First-principles data

Q: What does PBEsol give for magnesium cadmium sulfide (MgCd7S8) (space group P3m1)?
A: The unit-cell volume is 390.8 Å³ and the number of formula units Z is 1.

Task: estimate the PBE result for SiC (space group P3m1).
Answer: volume of the conventional unit cell (8 atoms) 88.94 Å³ and volume per atom 11.12 Å³

Q: What does PBEsol give for the Mg-La-Co-Au compound MgLa2CoAu (space group P4/mmm)?
A: The volume of the conventional unit cell (Z = 1) is 124.7 Å³.

Q: What does PBE give for B2 YRh (space group Pm-3m)?
A: The volume of the unit cell (Z = 1) is 40.59 Å³ and the volume per atom is 20.30 Å³.

Task: estimate the PBEsol result for Pb5Sn2S5Se2 (space group R3m).
Answer: conventional cell volume (hexagonal axes, Z = 3) 1086 Å³

Q: What does rev-vdW-DF2 give for K2ThPbSeS3 (space group Pm)?
A: The unit cell volume is 231.9 Å³, the number of formula units Z is 1 and the volume per atom is 28.99 Å³.

Q: What does MACE-MPA-0 (machine-learned potential) give for the Ni-Pt-Pd-Tl compound NiPtPd4Tl2 (space group Cmmm)?
A: The cell volume V (Z = 2) is 268.9 Å³.

Q: What does PET-OMat-S (machine-learned potential) give for the Re-Al compound ReAl5 (space group Amm2)?
A: The cell volume is 181.5 Å³ and the number of formula units Z is 2.